Calculated properties

Q: What does PBE give for AgCu2Pt (#123)?
A: The calculated bandgap is 0.00 eV.